Simulation summary

Crystal  Symmetry  System  Method  Remark  Result
CaAg3  Pmmn  -  r2SCAN  -  partial DOS of Ca 3d states at EF per eV and Ca atom 0.43; partial DOS of Ag 4d states at EF per eV and Ag atom 0.032
Zr8O2N3  C2/m  -  r2SCAN  -  ε2 at 0.5 eV excluding the intraband (Drude) term 46; ε2 at 0.75 eV excluding the intraband (Drude) term 36; ε2 at 1 eV excluding the intraband (Drude) term 29; ε2 at 1.25 eV excluding the intraband (Drude) term 19; ε2 at 1.5 eV excluding the intraband (Drude) term 20; ε2 at 2 eV excluding the intraband (Drude) term 16
CeTi2O6  C2/c  holes  r2SCAN + SOC  -  peak thermoelectric power factor per relaxation time at 300 K 14 ×10¹⁰ W/(m K² s); peak thermoelectric power factor per relaxation time at 600 K 24 ×10¹⁰ W/(m K² s); peak thermoelectric power factor per relaxation time at 900 K 26 ×10¹⁰ W/(m K² s)
TaSbO4F2  C2  -  r2SCAN  -  ρ 6.22 g/cm^3; E_hull (compound itself excluded from the hull) 4 meV/atom; energy of cohesion 5.47 eV per atom
NaAgSe  P6_3/mmc  -  r2SCAN  -  enthalpy of formation -0.71 eV per atom
BiScO3  R3c  H_i, growth conditions giving the lowest defect formation energy  r2SCAN with HSE06 band edges  -  formation energy E_f of the defect with charge +1 for a Fermi level at the top of the valence band -1.43 eV; formation energy E_f of the defect with charge -1 for a Fermi level at the top of the valence band 4.81 eV
Tl3Bi2Cl9  P321  -  r2SCAN+rVV10  -  zz component of the Bi electric-field-gradient tensor in its principal axis system -5.70 ×10²¹ V/m²; bismuth electric field gradient (EFG) asymmetry parameter 0.00; Bi quadrupolar coupling constant CQ (absolute value) 58.1 MHz; Bi NQR frequency ν_NQR (highest line) 9.69 MHz
P4/mmm NbRu(101) on Pnma GeS(100)  -  -  r2SCAN+rVV10  this method failed a lab check: work of separation  work of separation 2.14 J/m²